{"compound": "Ca4Ag3", "space_group": "No. 166", "method": "DFT (r2SCAN)", "elastic constant C11 [GPa]": 43.0, "elastic constant C12 [GPa]": 26.9, "elastic constant C13 [GPa]": 24.6, "elastic constant C33 [GPa]": 42.2, "elastic constant C44 [GPa]": 12.9, "elastic constant C14 [GPa]": 1.3}